## krypton (Kr) [Fm3̄m, No. 225]
rVV10 results
cell volume: 169.0 Å³
number of atoms in the cell: 4

## RbCdBiBr₃Cl₃ [P1, No. 1]
PBEsol results
unit cell volume (Z = 1): 316.6 Å³

## orthorhombic magnesium germanium nitride
PET-OMAD-S+D3(BJ) (machine-learned potential) results
unit cell volume: 184.9 Å³
number of formula units Z: 4
volume per atom: 11.55 Å³

## PuSi2 [I41/amd]
LDA results
remark: not the ground state
unit-cell volume (Z = 4): 211.5 Å³

## Mn₂Ge [I4/mmm, No. 139]
r²SCAN results
volume of the conventional unit cell (Z = 4): 177.7 Å³

## Nb₃N [Pnma, No. 62]
PET-MAD-S 1.6 (machine-learned potential) results
conventional cell volume (Z = 4): 243.0 Å³
volume per atom: 15.19 Å³

## BeAg₂SiTe₃Se [P1, No. 1]
r²SCAN results
cell volume V: 212.6 Å³
number of atoms in the cell: 8

## Li2MgBr4 [Cmmm]
PBE0 results
unit cell volume: 333.3 Å³
number of formula units Z: 2

## Hf₃Nb₃SnSi [R3̄, No. 148]
r²SCAN results
cell volume V (hexagonal axes, 48 atoms): 912.6 Å³

## Sr₂HfTaO₆ [I4/m, No. 87]
MACE-MPA-0 (machine-learned potential) results
volume of the conventional unit cell: 272.8 Å³
number of formula units Z: 2
volume per atom: 13.64 Å³

## Ti₃Te₂ [I4/mmm, No. 139]
r²SCAN results
unit cell volume (10 atoms): 228.8 Å³

## AuCu3-type UPb3 [Pm-3m]
r²SCAN results
remark: not the ground state; doubtful: the cell isn't fully relaxed
unit-cell volume: 107.8 Å³
number of atoms in the cell: 4

## LaAgAl₂ [P4/nmm, No. 129]
PBEsol results
cell volume V: 168.3 Å³
number of atoms in the cell: 8

## Li₂CrH₄ [I4/mmm, No. 139]
r²SCAN results
volume of the conventional unit cell: 137.1 Å³
number of atoms in the cell: 14

## Cd₃Zn₃S₂Te₄ [P3m1, No. 156]
CAM-B3LYP results
volume of the unit cell: 347.5 Å³
number of atoms in the cell: 12

## In₅AlN₆ [P31m, No. 157]
LDA results
volume of the conventional unit cell (12 atoms): 170.0 Å³

## Rb₂MnSnO₄ [I4̄, No. 82]
r²SCAN+U results
cell volume V (16 atoms): 297.8 Å³

## ZrPt₅Cu₂ [I4/mmm, No. 139]
r²SCAN results
conventional cell volume (16 atoms): 237.9 Å³

## beta-trigermanium tetranitride [P6₃/m, No. 176]
PBE+D3 results
cell volume: 178.2 Å³
number of atoms in the cell: 14
volume per atom: 12.73 Å³

## CdPSe3 [R-3]
MACE-MPA-0+D3(BJ) (machine-learned potential) results
cell volume V (hexagonal axes, 30 atoms): 735.9 Å³
volume per atom: 24.53 Å³

## Ag₂Ba₇Sr₂Se₈ [R3̄m, No. 166]
PBE results
volume of the unit cell (hexagonal axes, 57 atoms): 1992 Å³

## Na4Ce3InS8 [R-3m]
r²SCAN results
cell volume V (hexagonal axes): 1151 Å³
number of atoms in the cell: 48

## GeSnSe₄ [Imma, No. 74]
MACE-MPA-0 (machine-learned potential) results
volume of the conventional unit cell: 620.7 Å³
number of formula units Z: 4

## GeAsTe [R3̄m, No. 166]
r²SCAN+rVV10 results
unit cell volume (hexagonal axes, 18 atoms): 462.4 Å³